First-principles data

* FrLiMgTeSe [C2221]: r²SCAN volume of the conventional unit cell (20 atoms) 641.9 Å³
* tetragonal Ti2Rh2SbAs [P-4m2, no. 115]: HSE unit cell volume 105.6 Å³, number of formula units Z 1
* HgSnZnSe3 [P3m1]: rMS-RPBEl volume of the conventional unit cell (Z = 1) 138.7 Å³
* monoclinic Ag2NiAlTe4 [C2, no. 5]: PET-OMat-S (machine-learned potential) unit cell volume 469.4 Å³, number of formula units Z 2
* tetragonal PtCoCu2Al4 [I4/mmm, no. 139]: PET-OMat-S (machine-learned potential) unit cell volume 212.5 Å³, number of formula units Z 2
* Rb5PTe [P4/mmm]: r2SCAN+rVV10 volume of the conventional unit cell (Z = 1) 288.7 Å³
* cubic K2AgGaH6 [Fm-3m, no. 225]: GGA-PBEsol cell volume V 465.5 Å³, number of formula units Z 4
* tetragonal Sc2BN3 [P4/mmm, no. 123]: GGA-PBEsol unit cell volume 121.4 Å³, number of formula units Z 2
* tetragonal Mo5W4Al [P4/mmm, no. 123]: SevenNet-l3i5 (machine-learned potential) volume of the unit cell 159.3 Å³, number of atoms in the cell 10
* orthorhombic CV2 [Pbcn, no. 60]: PET-OMAD-S (machine-learned potential) cell volume (Z = 4) 127.3 Å³, volume per atom 10.61 Å³
* trigonal PbMg2SSe2 [P-3m1, no. 164]: revPBE unit cell volume 139.7 Å³, number of atoms in the cell 6
* RhCo4Ga5 [P4/mmm]: r²SCAN (remark: doubtful) unit cell volume (Z = 1) 120.3 Å³, volume per atom 12.03 Å³
* hexagonal TmAuGe [P6_3mc, no. 186]: GGA-PBEsol unit-cell volume (6 atoms) 121.1 Å³
* monoclinic ordered MgCd0.5Zn0.5SO [Pm, no. 6]: r²SCAN volume of the conventional unit cell 136.6 Å³, number of atoms in the cell 8, volume per atom 17.07 Å³
* YScIn2N4 [P4mm]: HISS cell volume (8 atoms) 100.7 Å³
* alpha-CO: PET-OMAD-S+D3(BJ) (machine-learned potential) unit cell volume 169.4 Å³, number of formula units Z 4
* tetragonal Ta6WMo [I4/mmm, no. 139]: GGA-PBEsol unit cell volume 272.5 Å³, number of formula units Z 2
* cubic Sb2Se3 [I-43d, no. 220]: r²SCAN volume of the unit cell 1422 Å³, number of atoms in the cell 40, volume per atom 35.54 Å³
* rhombohedral Y3O4Br [R-3m, no. 166]: r²SCAN unit cell volume (hexagonal axes, Z = 3) 396.2 Å³
* monoclinic HfSnW2O10 [Cm, no. 8]: r²SCAN unit cell volume 376.5 Å³, number of formula units Z 2
* CsNa2Bi [Fm-3m]: AM05 volume of the unit cell (16 atoms) 551.0 Å³
* Ga4As3Sb [I-42m]: AM05 volume of the unit cell 395.8 Å³, number of atoms in the cell 16
* Ca4PdO6 [R-3c]: r2SCAN+rVV10 unit cell volume (hexagonal axes) 825.0 Å³, number of formula units Z 6
* hexagonal BaAuSb [P6_3/mmc, no. 194]: r2SCAN+rVV10 volume of the conventional unit cell (Z = 2) 183.9 Å³, volume per atom 30.65 Å³